TaFe$_{2}$P$_{2}$ [P$\bar{3}$m1, No. 164]; SevenNet-l3i5 (machine-learned potential); cell volume: 66.95 Å³; number of atoms in the cell: 5
TiGa$_{2}$Al$_{3}$ [P$\bar{4}$m2, No. 115]; r²SCAN; cell volume: 99.62 Å³; number of formula units Z: 1